Simulation summary

Ca4Al2Si2O11 (C2), Li atom occupying a Ca lattice site (LiCa), Wyck. 2a, frac. coords. 0 0 0
functional: r2SCAN with HSE06 band edges
remark: further charges may be stable
transition level above valence band (0/-1): 1.41 eV
transition level below conduction band (0/-1): 5.16 eV

GaAs, B–Se defect pair (BGa–SeAs)
functional: r2SCAN
remark: at or just beyond a band edge in HSE06
transition level above valence band (+1/0): 1.06 eV

Li3TlTiS4 (P-43m), antisite Ti on the Li sublattice (TiLi)
functional: r2SCAN+rVV10 with HSE06 band edges
transition level above valence band (0/-1): 3.29 eV
transition level below conduction band (0/-1): 0.31 eV

MgCdTe2 (Pmc21), Cd on Te's site
functional: DD-RSH-CAM
transition level above valence band (-1/-2): 2.91 eV
transition level below conduction band (-1/-2): 0.05 eV